First-principles data

- Nb12InSn3 (Pmmm), partner: Ag(111): PBEsol PBEsol work of adhesion Wad of the interface with Ag(111) 2.59 J/m^2, PBEsol wetting ratio with Ag(111) 1.30